Simulation summary

| Crystal | Space group | Theory | Remark | Result |
|---|---|---|---|---|
| ScMo2 | Fd-3m | r2SCAN | metallic, and in good metals electrons carry most of the heat | electronic part of the thermal conductivity at 300 K derived from the electrical resistivity via the W–F law 32 W/m·K; bulk-to-shear modulus ratio 3.16; longitudinal speed of sound 5.74 km/s; transverse speed of sound 2.71 km/s; mean sound speed 3.05 km/s; ΘD 346 K; amorphous limit of the lattice thermal conductivity 0.90 W/m·K |
| HoAuIn | P-62m | r2SCAN | metallic, and in good metals electrons carry most of the heat | electronic part of the thermal conductivity at 300 K derived from the electrical resistivity via the W–F law 19 W/m·K; bulk-to-shear modulus ratio 2.32; longitudinal speed of sound 3.58 km/s; transverse speed of sound 1.88 km/s; mean sound speed 2.10 km/s; ΘD 222 K; amorphous limit of the lattice thermal conductivity 0.51 W/m·K |
| CuMg₂Sc | I4/mmm, tetragonal | r2SCAN | metallic, and in good metals electrons carry most of the heat | electronic part of the thermal conductivity at 300 K derived from the electrical resistivity via the W–F law 36 W/m·K; bulk-to-shear modulus ratio 1.82; longitudinal speed of sound 5.47 km/s; transverse speed of sound 3.08 km/s; mean sound speed 3.43 km/s; ΘD 379 K; amorphous limit of the lattice thermal conductivity 0.89 W/m·K |
| thiospinel CuRh₂S₄ | - | r2SCAN | metallic, and in good metals electrons carry most of the heat | electronic part of the thermal conductivity at 300 K derived from the electrical resistivity via the W–F law 3.5 W/m·K; bulk-to-shear modulus ratio 3.31; longitudinal speed of sound 5.49 km/s; transverse speed of sound 2.54 km/s; mean sound speed 2.87 km/s; ΘD 333 K; amorphous limit of the lattice thermal conductivity 0.90 W/m·K |
| In₂La₄O | I4/mmm, tetragonal | r2SCAN | metallic, and in good metals electrons carry most of the heat | κe at 300 K (Wiedemann–Franz, PBEsol) 6.5 W/m·K; bulk-to-shear modulus ratio 2.13; longitudinal speed of sound 3.82 km/s; transverse speed of sound 2.05 km/s; mean sound speed 2.29 km/s; ΘD 219 K; amorphous limit of the lattice thermal conductivity 0.45 W/m·K |